Simulation summary

At the r²SCAN+U+rVV10 level, KCaMnBr6 (P-31c) shows a magnitude of the Ca quadrupole coupling constant of 0.672 MHz, a highest Ca NQR frequency of 0.144 MHz, a main component V_zz of the EFG tensor at Mn of -0.57 ×10²¹ V/m², an EFG asymmetry (Mn) of 0.00, a magnitude of the Mn quadrupole coupling constant of 4.52 MHz and a highest Mn NQR frequency of 1.36 MHz.
At the r²SCAN level, HfIn₃NiRh₂Zr₂ (Amm2) shows a DOS at the Fermi level (SOC included) of 0.41 per eV per atom.
At the r²SCAN with HSE06 band edges level, interstitial aluminum in chalcopyrite Ga₀.₅Al₀.₅As (growth conditions giving the lowest defect formation energy) (remark: further charges may be stable) shows a defect formation energy at the valence band maximum (q = +3) of 1.14 eV and a defect formation energy at the valence band maximum (q = +2) of 1.71 eV.
At the r²SCAN level, Cu₃Li₄Ni₃O₁₆Te₂ (R32) (remark: the magnetic order is undecided) shows a largest atomic magnetic moment of 1.68 Bohr magnetons, a saturation magnetization of 0.28 T, an absolute spin polarisation at the Fermi level of 100 % and an energy gain of the FM state over the most stable alternative spin configuration of -2 meV per magnetic atom.